| Formula | Symmetry | Functional | Conventional cell volume (Z = 1) [Å³] |
|---|---|---|---|
| cesium silver platinum fluoride CsAgPtF6 | P312, trigonal | DFT-LDA | 173.0 |